DFT results

Calculations on NbFe4Au (F-43m) with DFT-r2SCAN yield a magnetic moment per formula unit of 8.61 μB.
With DFT-r2SCAN, we obtain for GdP5 (P21/m) a magnetic moment per formula unit of 0.00 μB.
Calculations on Ga2MnSn6 (P-62m) with LAK (remark: not the ground state) yield a magnetic moment per formula unit of 3.31 μB.
With r2SCAN+rVV10, we obtain for CsRbCuBr4 (P21/m) a magnetic moment per formula unit of 0.00 μB.
With DFT-r2SCAN, we obtain for Ag9Al2Ca (I41/amd) a magnetic moment per formula unit of 0.00 μB.
With DFT-HSE06, we obtain for ilmenite-type ZnSnO3 (R-3) a magnetic moment per formula unit of 0.00 μB.
With rVV10, we obtain for Ge6Ir6U (P6/mmm) (remark: not the ground state) a magnetic moment per formula unit of 2.10 μB.
Calculations on Fe5O12Tb3 (Ia-3d) with vdW-DF2 (remark: 4f moments left out) yield a magnetic moment per formula unit of 5.0 μB.
Calculations on CoRh (P4/mmm) with HISS yield a magnetic moment per formula unit of 3.29 μB.
Calculations on F7KMn2Rb2 (I4/mmm) with r2SCAN+U yield a magnetic moment per formula unit of 0.00 μB.
Calculations on K4LiTa3O10 (P63mc) with DFT-r2SCAN yield a magnetic moment per formula unit of 0.00 μB.
With DFT-r2SCAN, we obtain for Ti4GeB4N (R3m) a magnetic moment per formula unit of 0.00 μB.
With r2SCAN+rVV10, we obtain for Ag2GaAlS4 (I-4) a magnetic moment per formula unit of 0.00 μB.
With HSE06+D3, we obtain for Cu3Ga7S12 (P-4) a magnetic moment per formula unit of 0.00 μB.
With DFT-r2SCAN, we obtain for Al5FeGaY2 (I4mm) (remark: doubtful; another spin order may be lower) a magnetic moment per formula unit of 1.95 μB.
Calculations on AgSi2As3 (Cmc21) with HSE06+D3 yield a magnetic moment per formula unit of 0.00 μB.
Calculations on Cd2O6TcV (P21/c) with r2SCAN+U yield a magnetic moment per formula unit of 0.00 μB.
With DFT-r2SCAN, we obtain for BEu2IN2 (C2/m) a magnetic moment per formula unit of 14.00 μB.
With HSEsol, we obtain for AlNbNi2 (Fm-3m) a magnetic moment per formula unit of 0.00 μB.
With BEEF-vdW, we obtain for hexagonal Mn3Sn (P63/mmc) (remark: other calculations of this phase find no net moment) a magnetic moment per formula unit of 9.36 μB.
Calculations on CrLi2S6Ti2 (C2/m) with DFT-r2SCAN yield a magnetic moment per formula unit of 0.00 μB.
With DFT-r2SCAN, we obtain for Cr8B (P-4m2) a magnetic moment per formula unit of 0.00 μB.
With DFT-PBE, we obtain for CaHgNi (Pnma) a magnetic moment per formula unit of 0.00 μB.
With r2SCAN+rVV10, we obtain for CrTe6Ti3 (R-3) a magnetic moment per formula unit of 5.93 μB.